| Compound | Space group | System | Theory | Enthalpy of dissolution per Cd atom [eV] | Enthalpy of dissolution per Cd atom at saturation [eV] | Cd impurity relaxation volume Ω_rel [Å3] |
|---|---|---|---|---|---|---|
| Ni3CoSi8 | Pm-3m | dilute Cd solute | r2SCAN | 1.07 | 1.07 | 8.9 |